With r2SCAN with HSE06 band edges, we obtain for F substituting for S in La4Si2O7S3 (space group I41/amd, No. 141) (Wyckoff position 4a at (0, 0.75, 0.12), chemical potentials most favourable to the defect) (remark: further charges may be stable) a formation energy E_f of the defect with charge +1 for a Fermi level at the top of the valence band of -2.21 eV.